Computed values

At the r2SCAN+D3(BJ)-ATM+SOC level, the point defect Mo_Nb (15-fold site) in Nb4Cu3 [Cmmm] (1 in every 16 substituted) (remark: doubtful: it includes the strain energy of another functional's geometry) shows a substitution energy of 0.49 eV.

At the hybrid DFT (HSE06) level, the (V_Si + Hf_Si) complex in beta-Si3N4 (remark: Hf_Si–v_Si(-4) may not be converged; Hf_Si–v_Si can rearrange into a lower defect) shows a total magnetic moment in charge state -4 of 0 Bohr magnetons.

According to r2SCAN+U+rVV10 shifted to the HSE06 gap, Na2TlCrBr6 [R3] has a calculated E_onset − Eg of 0.13 eV, a photon energy hν at the 10 per micron onset of direct absorption of 2.59 eV, an α_direct at λ = 589 nm of 0.00 per μm and an ideal solar cell efficiency for a 0.5 μm thick absorber with direct absorption only of 10.1 %.

According to PET-OMat-S (machine-learned potential), Mn2CoGe [F-43m] (under biaxial strain of -3% in the (001) plane) has a min. optical phonon freq. at Γ (imag. as negative) of 204.4 cm⁻¹.

At the r2SCAN with HSE06 band edges level, the point defect V_Mg in ordered Mg0.5Cd0.5O [R-3m] (at the allowed chemical potentials that minimize its formation energy) shows an E_form (EF at midgap) of 2.91 eV.

At the DFT (r2SCAN) level, YCo4Sn4Ge2 [I-42m] shows a saturation magnetisation μ_0M_s of 0.083 T and a Fermi-level spin polarization of 17 %.

According to DFT (r2SCAN), the (100) surface of TmPtSi [Pnma] (ending in half a plane of Tm over Si, Pt, Pt, Si and 2 Tm) has a WF of 2.57 eV.

At the DFT (r2SCAN) level, the (023) surface of CaBi2O5 [Cmcm] (outermost layer O, subsurface O and O) shows a half the trace of the surface stress tensor (tensile positive) of 0.8 N/m.

According to r2SCAN+U, Co16GeO3(CO3)15 [R32] has a net spin moment of 0.00 μB/atom.

According to hybrid DFT (HSE06), MgRh4Se8 [F-43m] has a calculated E_gap of 0.00 eV.

At the DFT (r2SCAN) level, Au3Ge [Pmm2] shows an interband ε2 at 0.5 eV of 56, an interband ε2 at 0.75 eV of 65, an interband ε2 at 1 eV of 51, an interband ε2 at 1.25 eV of 38, an interband ε2 at 1.5 eV of 28 and an interband ε2 at 2 eV of 19.

At the r2SCAN+U level, Ba2NpMoO6 [I4/m] shows a net spin moment of 0.00 μB/atom.

According to DFT-PBEsol, SrCaFeN2 [C2/m] (remark: not the ground state) has a density of states within about 0.2 eV of the Fermi energy of 0.196 states/eV per atom, a near-EF spin polarization of 26.85 % and a largest on-site spin moment of 1.394 Bohr magnetons.

At the hybrid DFT (HSE06) level, Ni2AuCuSn4 [P-3m1] shows a bulk elastic modulus of 104 GPa.

According to HSE06, on the structure from r2SCAN+rVV10, of the electrons alone, at long wavelengths, Gd3InO6 [Ia-3] has an optical index n of 1.954 and a birefringence of 0.000.

At the r2SCAN+D3(BJ)-ATM level, C18H10I2O2S2 [P21/c] shows an average electron effective mass of 1.57 m_e.

At the r2SCAN+rVV10 level, ordered ZnTe0.5Se0.5 [Cm] (300 K) shows a wavenumber below which vibrational modes carry 50% of the heat current of 39 cm⁻¹ and a wavenumber below which vibrational modes carry 90% of the heat current of 88 cm⁻¹.

According to r2SCAN+rVV10 with HSE06 band edges, the point defect V_Te in Te [R-3] (at the allowed chemical potentials that minimize its formation energy) has an E_form (EF at midgap) of 0.59 eV.

At the r2SCAN+rVV10 level, In8CAs7HS31 [P1] shows a bulk elastic modulus of 22 GPa.

At the DFT (r2SCAN) level, LiLa2SbO6 [P21/c] shows a bulk elastic modulus of 98 GPa.

At the DFT (r2SCAN) level, YPt9Sn2 [P4/mmm] shows a DOS at the Fermi level (SOC included) of 0.42 per eV per atom.

According to HSE12s, LuAsO4 [I41/a] has a calculated smallest direct gap of 6.340 eV.

According to hybrid DFT (HSE06), the neutral point defect V_F in RaCdSbF [P4/nmm] (supercell size: 32 atoms) (remark: doubtful) has a net μ_spin per cell of 0.500 Bohr magnetons and a largest on-site spin moment of 0.015 Bohr magnetons.

According to DFT (r2SCAN), NiAuZn [I4mm] has an absorptive part ε2 of the interband dielectric function averaged from 800 to 2500 nm of 31.